When a Cu(Zn) center (next to 4 Ir and 4 Zn) in TaIrZn2 (F-43m) (1 in every 16 substituted) is calculated with HSE06 (remark: doubtful: it includes the strain energy of another functional's geometry), the ΔE_sub is 0.73 eV.
We ran HSE06 on Ti4ZrN4 (I4/m) (ε_biax = -4.5% in the (001) plane, all other strains zero) and found that its calculated bandgap is 0.00 eV.
When Ba2ZrF8 (Pnma) is calculated with r2SCAN, the K/μ is 2.03, the longitudinal speed of sound is 4.18 km s⁻¹, the S-wave velocity V_S is 2.28 km s⁻¹, the average sound velocity is 2.54 km s⁻¹, the T_D is 308 K and the minimum lattice thermal conductivity κ_min is 0.81 W/mK.
We ran r²SCAN with HSE06 band edges on a Cl(O) center in scheelite-type ScVO4 (I41/a) (remark: further charges may be stable) and found that its donor level (+/0) above E_v is 2.73 eV and its donor ionization energy (+/0) is 1.25 eV.
When Ba2BiTaO6 (C2/m) (under uniaxial strain of -1% in the [100] direction) is calculated with rev-vdW-DF2, the V/N is 16.1 Å3/atom.
When BaPdCuSi2 (I-4m2) is calculated with r2SCAN, the V/N is 19.5 Å3/atom.
We ran HSE06 on Nb2VTe2Se4 (P3m1) and found that its calculated bandgap is 0.00 eV.
We ran PBEsol on MgCdZnS3 (P1) and found that its lowest zone-center optical phonon frequency (negative if imaginary) is 52.71 cm^-1, its mean electronic dielectric constant ε_∞ is 5.406 and its long-wavelength refractive index n_∞ averaged over polarisation directions is 2.325.
We ran PET-OMat-S (machine-learned potential) on ZrTi3C2S2 (P3m1) and found that its elastic modulus C44 is 150.4 GPa, its Poisson's ratio (Hill) is 0.211, its polycrystalline longitudinal sound velocity is 8.195 km s⁻¹, its aggregate shear-wave velocity V_S is 4.960 km s⁻¹ and its Debye temperature from elastic wave velocities is 689.6 K.
When K5USe5 (C2/m) is calculated with r²SCAN+rVV10, the net spin moment is 0.00 μB per atom.
When holes in MgSiF6 (R-3) is calculated with r²SCAN with spin–orbit coupling (remark: The holes are so heavy that they may hop rather than move in bands, which the calculation assumes), the maximum power factor divided by relaxation time at room temperature is 18 ×10¹⁰ W/(m K² s), the maximum power factor divided by relaxation time at 600 K is 20 ×10¹⁰ W/(m K² s) and the maximum power factor divided by relaxation time at 900 K is 18 ×10¹⁰ W/(m K² s).
When RbCaTiBr6 (C2/c) is calculated with r²SCAN+U+rVV10, the net spin moment is 0.11 μB per atom.
When MgSe (P63/m) is calculated with r²SCAN+rVV10, the per-axis rms displacement of Mg atoms from equilibrium at 298 K is 0.140 Å and the per-axis rms displacement of Se atoms from equilibrium at 298 K is 0.138 Å.
When rhombohedral Ga2O3 (01-12)/MgSiN2 (010) is calculated with r²SCAN+rVV10 with HSE06 band edges, the band offset VBM(Ga2O3) − VBM(MgSiN2) is -0.889 eV and the band offset CBM(Ga2O3) − CBM(MgSiN2) is -1.84 eV.
When a V(In) center in Sc2In4O9 (P-3c1) (Wyckoff 4d, x = 1/3, y = 2/3, z = 0.02) is calculated with r²SCAN with HSE06 band edges (remark: further charges may be stable), the triple donor level (3+/2+) above E_v is 0.51 eV, the triple donor level (3+/2+) below E_c is 3.50 eV, the double donor level (2+/+) above E_v is 1.11 eV, the double donor level (2+/+) below E_c is 2.89 eV, the triple acceptor level (2-/3-) above E_v is 1.91 eV and the triple acceptor level (2-/3-) below E_c is 2.10 eV.
We ran r2SCAN on Y5Ir4Sn (P4/mmm) and found that its magnitude of the Ir spin magnetic moment with spin-orbit coupling is 0.04 Bohr magnetons and its total spin moment (SOC included) is 0.12 μB per formula unit.